Computed values

Calculations on NdZnB5O10 [P21/c] with r2SCAN meta-GGA (remark: 4f levels left out) yield an energy above the convex hull of 0.0 meV per atom and a calculated density of 4.51 g/cc.
With r2SCAN meta-GGA, we obtain for the 119Sn Mössbauer spectrum of Ag2Au3Sn2 [C2/m] a Sn Mössbauer shift δ (w.r.t. CaSnO3 or SnO2) of 2.36 mm/s, a Sn quadrupole splitting of 1.28 mm/s, an electric field gradient (EFG) V_zz at tin nuclei of -15.4 ×10²¹ V/m² and an asymmetry parameter of the electric field gradient at Sn of 0.06.
With r2SCAN meta-GGA, we obtain for CaCo2Si3 [Cmcm] a reflectivity (450 nm) of 43 %, a reflectivity (550 nm) of 47 %, a reflectivity (633 nm) of 50 % and a reflectivity (650 nm) of 51 %.
With r²SCAN+rVV10, we obtain for Ga2BiSb [I-42d] a 4s-projected electron count per Ga site in the occupied bands of 1.2, an occupied Ga 4s band center relative to the Fermi level of -6.90 eV, a 4p-projected electron count per Ga site in the occupied bands of 2.0, a 6s-projected electron count per Bi site in the occupied bands of 1.6, an occupied Bi 6s band center relative to the Fermi level of -11.34 eV and a 6p-projected electron count per Bi site in the occupied bands of 3.2.
Calculations on Dy5NiPb3 [P63/mcm] with r2SCAN meta-GGA yield a 5d-projected electron count per Dy site in the occupied bands of 2.0, an occupied Dy 5d band center relative to the Fermi level of -1.98 eV, a 3d-projected electron count per Ni site in the occupied bands of 8.9, an occupied Ni 3d band center relative to the Fermi level of -2.08 eV, a 6s-projected electron count per Pb site in the occupied bands of 1.5 and an occupied Pb 6s band center relative to the Fermi level of -8.91 eV.
With HSE06 hybrid DFT, we obtain for NbPd2 [C2/m] a density of states N(E) averaged over approximately E_F ± 0.4 eV of 0.495 states/eV per atom.
With r2SCAN meta-GGA, we obtain for the (110) face of LaSc2Al3 [P4/mmm] (12.2 Å thick) a surface formation energy of 1.16 J m⁻².
Calculations on the N_O defect in amorphous Al–O (40 at.% Al and 60 at.% O) with HSE06 hybrid DFT (remark: this method failed its lab check; a learned potential made the glass) yield a standard deviation of the (+1/0) charge transition level above the VBM across sites of 0.61 eV and a standard deviation of the (0/-1) charge transition level above the VBM across sites of 0.41 eV.